crystal, symmetry, case, method, remark, result
monoclinic ordered CdBr1.5Cl0.5, Pm, -, r²SCAN+rVV10, -, density-of-states mass md* for holes 5.1 m₀; Nv at 300 K 2.9e+20 per cm³; energy separation between the two highest valence bands 0.00 eV
tetragonal W4Ni, I4/m, ε_biax = -3% in the (001) plane, MEAM (force field), doubtful: it relaxed to a cell whose proportions differ from the given one's by over 8%, strain energy per atom 40.60 meV/atom; half-trace of the in-plane stress tensor (compression negative) -15.37 GPa
Fm-3m KF(100) on R3m GeTe(11-20), -, -, r²SCAN+rVV10 with HSE06 band edges, -, VBO (KF − GeTe) -3.31 eV; CBO (KF − GeTe) 4.38 eV
TaW2ReS8, Cm, +2% uniaxial strain along [001], r²SCAN-L, -, density of states within about 0.4 eV of the Fermi energy 0.360 states/eV per atom
V4Ni15Cu, P4/mmm, -, r2SCAN, -, principal EFG component Vzz at the Cu site 0.79 ×10²¹ V/m²; η of the EFG at Cu 0.00; absolute value of the nuclear quadrupole coupling constant of copper 4.23 MHz; highest nuclear quadrupole resonance frequency of copper 2.11 MHz
tetragonal NbP (001) deposited on cubic SrTiO3 (110), -, -, r²SCAN+rVV10 with HSE06 band edges, this method failed a lab check: a barrier's change between two metals on one substrate, p-type Schottky barrier 3.22 eV
tetragonal SrSnO3 (001) surface, -, "SnO2-terminated, with SrO beneath, from the bulk band edges", HSE06, -, surface electron affinity χ 3.1 eV
CaIn2As2, R-3m, at 600 K, r²SCAN+rVV10, -, lattice thermal conductivity along the a axis within a single 100 nm grain 2.1 W/m·K; lattice thermal conductivity along the b axis within a single 100 nm grain 2.1 W/m·K; lattice contribution to the thermal conductivity along c within one grain of size 100 nm 1.8 W/m·K
orthorhombic MnAlGe, Pnma, lattice parameters set to MnAlSi values, PBEsol, -, wavenumber of the lowest-lying optical phonon at the Brillouin zone centre (negative if imaginary) 138.8 cm^-1
tetragonal Ti3GaN (100) surface, P4/mbm, 11.3 Å thick, r2SCAN, -, surface energy 2.2 J m⁻²
monoclinic BaSiO3, C2/c, -, r2SCAN, -, n-type DOS effective mass 0.48 m₀; effective density of states at the conduction band edge at 300 K 8.3e+18 per cm³; gap to the next-higher conduction band 1.11 eV; hole effective mass 14 m₀; density-of-states mass md* for holes 13 m₀; Nv at 300 K 1.2e+21 per cm³
VFeRuGe, F-43m, -, r2SCAN, -, average volume per atom 13 Å^3/atom
orthorhombic SrY2O4, Cmcm, -, r2SCAN, -, one-dimensional rms displacement of Sr atoms at 0 K 0.040 Å; one-dimensional rms displacement of Y atoms at 0 K 0.035 Å; one-dimensional rms displacement of O atoms at 0 K 0.057 Å
tetragonal TiV5Sn2, P-4m2, -, r²SCAN + spin-orbit coupling, -, magnetic anisotropy energy density 0.16 MJ/m³; magnetic anisotropy energy (MAE) 0.026 meV per magnetic atom; μ₀M_spin 0.08 T
trigonal AgCuAl, P-3m1, -, SevenNet-0 (machine-learned potential), without LO-TO splitting, highest Γ-point phonon frequency 264 cm^-1
rhombohedral In3Al2N2P3, R3m, -, PET-MAD-S 1.6 (machine-learned potential), -, incompressibility 92 GPa
triclinic Mn22GeC6, P-1, -, r2SCAN, -, "resistivity × MFP, worst axis 54.8 ×10⁻¹⁶ Ω m²"
monoclinic C12H8N4Nd2O14, C2/c, -, r²SCAN+rVV10, -, elastic constant C11 36.4 GPa; elastic constant C12 17.7 GPa; elastic constant C13 14.0 GPa; elastic constant C22 84.0 GPa; elastic constant C23 13.7 GPa; elastic constant C33 74.3 GPa
trigonal CrS2, P-3m1, "double counting: fixed, bands: r2scan, kelvin: 600", "r²SCAN+DMFT at 600 K with a fixed double counting, paramagnetic", -, charge gap of the paramagnetic DMFT solution 0.0 eV; largest screened local moment along one axis from paramagnetic DMFT 2.29 Bohr magnetons; largest instantaneous local magnetic moment along one axis from DMFT 2.79 Bohr magnetons
tetragonal Sr5Cu2O8, I4/mmm, -, r²SCAN+U, -, "4-phonon to total scattering rate ratio τ_4ph⁻¹/τ_tot⁻¹ for heat-carrying modes (phonon BTE, r2SCAN+U, 300 K) 9.8 %"
Ta (110)/CuAl2-type Ta2Si (112) interface, -, -, r²SCAN+rVV10, -, work of interfacial separation per unit area 4.45 J m⁻²; work of adhesion (limited to the metal's work of cohesion) 4.45 J m⁻²; Young's contact angle 56 °; separation between the metal and substrate slabs 2.05 Å
trigonal YFeSbO6, P312, -, r²SCAN+U, -, magnetic moment on the iron atom 3.38 Bohr magnetons
PtGe2 on 3C-SiC(001), -, -, r²SCAN with HSE06 band edges, this method failed its lab check, n-type Schottky barrier 0.47 eV; p-type Schottky barrier 1.75 eV
tetragonal CaSnN2 (001) surface, I-42d, -, r²SCAN+rVV10, -, surface energy 1.4 J m⁻²